According to r2SCAN+rVV10, TaS$_{2}$ (0001) [P6$_{3}$/mmc] on Bi$_{2}$Te$_{2}$S (0001) [R-3m] (remark: this method failed a lab check: work of separation) has a work of separation of 0.30 J/m².
According to r2SCAN+rVV10, Ag$_{2}$IBr [I-42d, no. 122] has a mean Bader charge (Ag) of 0.41 e, a mean Bader charge (I) of -0.32 e and a mean Bader charge (Br) of -0.50 e.
According to DFT (PBEsol), CaCoNiGe2 [I-4m2] (-1% biaxial strain in the (001) plane) has a density of states within about 0.2 eV of the Fermi level of 0.663 states/eV per atom, a spin polarisation near the Fermi level of 7.71 %, a largest spin moment on one atom of 0.469 μB, a magnetocrystalline anisotropy (positive for an easy axis) of -0.003 meV/atom, a magnetocrystalline anisotropy per volume (positive for an easy axis) of -0.032 MJ/m³ and an orbital moment of the most magnetic element of 0.035 μB.
According to r2SCAN + SOC, BaBe$_{2}$AsP [I4mm, no. 107] has a valence split off energy of 0.26 eV, a valence spin splitting of 0.00 meV and a conduction spin splitting of 0.00 meV.
At the r2SCAN, from the Fermi surface level, WRe3C2 [P3m1] shows a mean plasma frequency of 4.11 eV.
According to r2SCAN+U+rVV10, the (001) surface of TiOBr [Pmmn] (ending in Br over Ti) has a cleavage energy of 15.6 meV/Å² and a tensile surface stress averaged over directions of 0.0 N/m.
At the r2SCAN meta-GGA level, Rb$_{2}$HfF$_{6}$ [P-3m1, no. 164] shows a highest phonon frequency of 590 cm-1, a mean phonon frequency of 210 cm-1, a Debye temperature of the mean phonon frequency of 404 K, a widest phonon gap of 192 cm-1, a zero point energy of 39.1 meV/atom and an isochoric specific heat at 298 K of 0.429 J/(g K).
At the r2SCAN meta-GGA level, La$_{2}$RhN$_{3}$(001) surface [Immm, no. 71] (top layer N, then La) shows a surface energy of 1.18 J/m2.